DFT results

r2SCAN+U predicts that FeNaO8W2 in P2/c, No. 13 has a net magnetic moment of 0.00 μB/formula unit.